DFT results

LuNa₃F₆ (#6); r2SCAN+rVV10; conventional cell volume 133.8 Å³; number of formula units Z 1